DFT results

r2SCAN predicts that SrCaMgSi2O7 (P21) has an electronic contribution to the dielectric constant of 2.73, an ε_ionic of 6.26, an index of refraction (n) of 1.65, a birefringence of 0.013, a reflectivity below the band gap of 0.060 and a clamped-ion polarisability of 13.9 Å³ per formula unit.
r²SCAN+rVV10 gives amorphous 60In2O3–40SiO2 (mol%) (remark: a learned potential made the glass) a Cahill-Pohl minimum thermal conductivity at 300 K of 0.93 W/m-K, a κ_min (Cahill-Pohl, high-T limit) of 1.0 W/m-K, a longitudinal acoustic (LA) sound velocity v_LA of 5.16 km/s and a v_T of 2.59 km/s.
SOGGA gives MgLa2ZrO6 (magnesium lanthanum zirconium oxide) (R-3) a volume of 12.9 Å^3/atom.
Experiment gives PuOF (fcc, Fm-3m) a density of 9.76 g/cm³. r2SCAN predicts that plutonium oxyfluoride (P4/nmm) has a modulus of rigidity of 50.6 GPa, an E-modulus of 133 GPa, a Poisson's ratio (μ) of 0.32, a ρ_calc of 10.2 g/cm3, an inverse volume compressibility of 122 GPa and a universal anisotropy index (5G_V/G_R + K_V/K_R − 6) of 0.57.
r²SCAN+rVV10 predicts that amorphous 59.5SiO2–13.1B2O3–21.4ZnO–6Al2O3 (mol%) (remark: a learned potential made the glass; the cells have voids) has an electronic dielectric constant of 2.37 and a total static dielectric constant of 5.26.
r²SCAN+rVV10 predicts that K3As2Br9 (P63/m) has an energy above the convex hull of 0.0 meV atom⁻¹, a cohesive energy E_c of 2.73 eV atom⁻¹ and a ρ_calc of 3.74 g/cm3.
PBEsol gives intermetallic Ti4RhAg (P4/mmm) an in-plane ρ_0 × λ (⊥ c) of 13.44 10⁻¹⁶ Ω m², a (ρλ)_c of 21.77 10⁻¹⁶ Ω m², a VRH Poisson's ratio of 0.304, a polycrystalline longitudinal sound velocity of 5.756 km/s, a polycrystalline transverse sound velocity of 3.052 km/s and a Debye temperature from elastic constants of 404.4 K.
r2SCAN gives ZnBeTe2 (zinc beryllium telluride) (I-42d) a formation enthalpy of -0.51 eV atom⁻¹.
HSE06 predicts that Zr on Ho's site in CsK2Ho(PO4)2 (P-3m1) (remark: 4f levels left out) has a transition level ε(0/+1) measured from the VBM of 5.03 eV, a transition level ε(0/+1) measured down from the CBM of 1.77 eV, a transition level ε(−1/0) measured from the VBM of 6.33 eV and a transition level ε(−1/0) measured down from the CBM of 0.47 eV.
PBEsol gives Mg3SSe2 (P3m1) a lowest zone-centre optic mode frequency (negative when imaginary) of 32.69 1/cm, a direction-averaged optical dielectric constant of 4.565, an isotropically averaged refractive index n(λ → ∞) of 2.136 and a refractive index difference n_e − n_o of 0.027.
HSE06 predicts that OsBeSi (osmium beryllium silicide) (I4mm) has a computed direct gap E_g^dir of 2.37 eV, a computed band gap including spin-orbit coupling of 1.17 eV and a computed lowest direct energy gap with spin–orbit effects of 2.18 eV.
r2SCAN predicts that LaTiSn3 (P63/mmc) has a formation enthalpy of -0.59 eV atom⁻¹.
HSE06+D3(BJ) gives TiReS2Te2 (P3m1) a lowest zone-centre optic mode frequency (negative when imaginary) of 31.66 1/cm.
r²SCAN + spin-orbit coupling gives intermetallic ZrNi9Al2 (P4/mmm) a spin magnetization of 0.13 T.
r2SCAN gives LaMgAuP2 (lanthanum magnesium gold phosphide) (P3m1) an rms atomic displacement of lanthanum per Cartesian direction at 298 K of 0.079 angstrom, an rms atomic displacement of magnesium per Cartesian direction at 298 K of 0.097 angstrom, an rms atomic displacement of gold per Cartesian direction at 298 K of 0.125 angstrom and an rms atomic displacement of phosphorus per Cartesian direction at 298 K of 0.083 angstrom.
Experimentally, Ni0.6Co0.4 (alloy, fcc, Fm-3m) has a saturation magnetisation of 1.16 T. r²SCAN + spin-orbit coupling gives intermetallic Co2Ni3 (Fdd2) a spin magnetization of 1.30 T.
r²SCAN+rVV10 predicts that CsVS2 (cesium vanadium sulfide) (C2/c) (temperature: 600 K) has a lattice thermal conductivity along the a axis of 0.76 W/m-K, a lattice thermal conductivity along the b axis of 0.39 W/m-K and a c-axis phonon thermal conductivity k_ph of 2.4 W/m-K.
r²SCAN + spin-orbit coupling predicts that holes in AgCN4H4 (P-1) has a highest power factor normalised by the relaxation time at 300 K of 9.5 ×10¹⁰ W/(m K² s), a highest power factor normalised by the relaxation time at 600 K of 19 ×10¹⁰ W/(m K² s) and a highest power factor normalised by the relaxation time at 900 K of 25 ×10¹⁰ W/(m K² s).
r2SCAN gives Cr3Mn3Ni16Si7 (chromium manganese nickel silicide) (R3m) a net magnetization of 0.32 μ_B/atom.
r2SCAN predicts that HgAl2O4 (mercury aluminum oxide) (I-4) has a d_NN(Al–O) of 1.75 angstrom and a d_NN(Hg–O) of 2.28 angstrom.
PBE0 predicts that titanium orthosilicate (P2/c) has a computed minimum vertical band gap of 5.015 eV.
r²SCAN+U predicts that K2Ni(NO3)4 (Cc) has an energy above the convex hull of 0.0 meV atom⁻¹ and a ρ_calc of 2.42 g/cm3.
r2SCAN predicts that intermetallic GdMn12 (Imm2) has a partial DOS of Gd 5d states at E_F per eV and Gd atom of 0.69, a partial DOS of Gd 4f states at E_F per eV and Gd atom of 0.020 and a partial DOS of Mn 3d states at E_F per eV and Mn atom of 0.31.
r2SCAN gives intermetallic Y3Fe2Co7 (R-3m) an on-site magnetic moment m_Fe of 2.87 Bohr magnetons.